First-principles data

r²SCAN gives triclinic Ca₅As₃O₁₂F apatite (remark: without LO-TO splitting) an ω_max(Γ) of 900 cm^-1. r²SCAN gives the Sc-Zr-Rh-Zn compound Sc₂ZrRh₄Zn in R3̄m a real relative permittivity (n² − k²) at 633 nm of -1.3 and an imaginary dielectric function ε_2(633 nm) of 13. r²SCAN predicts that Y2Ir2Si2C in C2/m has a worst-axis ρ_0λ of 34.7 ×10⁻¹⁶ Ω m². r²SCAN predicts that hafnium selenide (Hf₂Se₃) in Fddd has a total magnetic moment per atom of 0.00 μB/atom. HSE06 predicts that NaAcS2 in I41/amd has a calculated direct band gap of 3.68 eV, a calculated band gap in the presence of spin-orbit coupling of 3.49 eV and a calculated min. direct gap (incl. SOC) of 3.53 eV. r²SCAN gives LaAgAuSn in F-43m a free-carrier plasma energy without interband screening of 5.65 eV, a lowest bulk plasmon energy of 12.46 eV, a −ε_1/ε_2 at 633 nm of 1.0, a solar energy absorption of an opaque layer of 35 %, a visible transmittance T_vis at a film thickness of 10 nm of 38 % and an average interband contribution to Im(ε) in the 800–2500 nm range of 35. r²SCAN gives wurtzite MgSe a Fröhlich binding energy for holes of 71 meV and a large-polaron binding energy for electrons of 30 meV. HSE06 gives calcium chromium tantalum oxide (Ca₂CrTaO₆) in C2/m an ion-clamped dielectric constant of 4.39, a refractive index of 2.09, a Δn of 0.015, a reflectance in the transparent region below the gap of 0.125 and an electronic contribution to the polarizability of 14.6 Å³ per formula unit. r²SCAN gives Sr2Ir3PdGa4 in P-4m2 a bulk modulus B_0 of 117 GPa. PET-MAD-S 1.6 (machine-learned potential) gives ZnAlGaSe2STe in P1 (remark: without LO-TO splitting) an ω_max(Γ) of 397 cm^-1. r2SCAN+rVV10 gives mercury vanadium telluride (HgV₄Te₈) in F4̄3m a mercury 5d density of states at the Fermi energy per eV per mercury atom of 0.006, a vanadium 3d density of states at the Fermi energy per eV per vanadium atom of 0.73, a tellurium 5s density of states at the Fermi energy per eV per tellurium atom of 0.002 and a tellurium 5p density of states at the Fermi energy per eV per tellurium atom of 0.12. PBEsol+DMFT at 600 K with U = 10 eV predicts that O1-CoO₂ (u: 10.0, double counting: following, kelvin: 600) has a percentage of magnetic-ion-derived states at the poorer edge of the DMFT gap E_g, reported as 0 if E_g is zero or set by a wide band of 0.00 %. HSE06 gives Mg4CdSnS6 in P2/m a Sn-site bond length averaged over the 6 nearest neighbours of 2.826 Å. r2SCAN+rVV10 predicts that barium strontium sulfide (BaSr₅S₆) in C2/m (absolute temperature 600 K) has a κ_L along a in a single 100 nm grain of 2.1 W/m-K, a b-axis lattice thermal conductivity of a single 100 nm grain of 2.0 W/m-K and a lattice contribution to the thermal conductivity along c within one grain of size 100 nm of 2.2 W/m-K. r²SCAN gives CoZr4S8 in C2/m an elastic constant C46 of -8.8 GPa. DD-RSH-CAM predicts that a selenium vacancy in CuDy₃GeSe₇ in P6₃ (Wyckoff 6c, x = 0.09, y = 0.57, z = 0.75) (remark: further charges may be stable; 4f levels left out) has a transition level (2+/0) above E_v of 0.87 eV and a transition level (2+/0) below E_c of 1.41 eV. r2SCAN+U gives magnesium indium molybdenum oxide (Mg₂InMoO₆) in P1 (absolute temperature 300 K) a frequency ω at which the normalized cumulative κ_L reaches 50% of 63 cm^-1 and a frequency ω at which the normalized cumulative κ_L reaches 90% of 151 cm^-1. TPSS gives MnIn2SnO6 in R3 a total magnetic moment per atom of 0.50 μB/atom. r2SCAN+rVV10 predicts that SrLaCuSeS2 in Cmcm has a principal component of the electric field gradient at the strontium site of -3.78 ×10²¹ V/m², a η_Q(Sr) of 0.50, a magnitude of C_Q(Sr) of 27.8 MHz, a maximum strontium nuclear quadrupole resonance (NQR) frequency of 4.55 MHz, a principal component of the electric field gradient at the lanthanum site of 5.19 ×10²¹ V/m² and a η_Q(La) of 0.19. r2SCAN + spin-orbit coupling predicts that BiICl4 in C2/c has a VB spin splitting of 0.00 meV, a spin-splitting parameter α of the valence band of 0.00 eV Å, a CB spin splitting of 0.00 meV and a k-linear conduction-band spin-splitting coefficient of 0.00 eV Å. r²SCAN gives niobium iron silicide (Nb₄FeSi) in I422 a plasma energy ħω_p of 2.05 eV, a root-mean-square Fermi velocity of 1.77 ×10⁵ m/s, a resistivity–mean free path product (ρλ) of 23.1 ×10⁻¹⁶ Ω m², a smallest principal plasma frequency of 2.04 eV, a maximum plasma frequency of 2.05 eV and a ρ_0λ along the best axis of 22.6 ×10⁻¹⁶ Ω m². r²SCAN predicts that Al₂Hf₄CN in P3̄m1 has a density of states at the Fermi level of 0.37 per eV per atom. r²SCAN predicts that YIn(BO3)2 in R-3 (at 600 K) has a cubic anharmonicity of the forces at classical thermal amplitudes as a percentage of the harmonic term of 20, a percentage of the inverse lifetime of heat-carrying phonons due to four-phonon collisions of 9 and a Wigner coherence term as a percentage of total κ_L of 9. HSE06 + spin-orbit coupling predicts that the AlAs/InₓGa₁₋ₓP (x = 0.125) heterojunction on GaAs₀.₈₁₂₅P₀.₁₈₇₅(110) has a conduction-band edge of the second layer above that of the first layer of 0.211 eV, a valence-band edge of the first layer above that of the second layer of -0.113 eV, a calculated energy gap of the first layer of 1.885 eV and a calculated energy gap of the second layer of 1.983 eV.